First-principles data

a-Se-Sb (25 at.% Sb, balance Se) by r2SCAN+rVV10 -> isochoric specific heat capacity from harmonic phonons at 500 K 0.274 J g⁻¹ K⁻¹, isochoric specific heat capacity from harmonic phonons at 600 K 0.276 J g⁻¹ K⁻¹
amorphous As36Ge27Te37 by r2SCAN+rVV10 (remark: a learned potential made the glass) -> isochoric specific heat capacity from harmonic phonons at 100 K 0.193 J g⁻¹ K⁻¹, isochoric specific heat capacity from harmonic phonons at 150 K 0.227 J g⁻¹ K⁻¹, isochoric specific heat capacity from harmonic phonons at 200 K 0.242 J g⁻¹ K⁻¹, isochoric specific heat capacity from harmonic phonons at 250 K 0.250 J g⁻¹ K⁻¹, isochoric specific heat capacity from harmonic phonons at 300 K 0.255 J g⁻¹ K⁻¹, isochoric specific heat capacity from harmonic phonons at 400 K 0.259 J g⁻¹ K⁻¹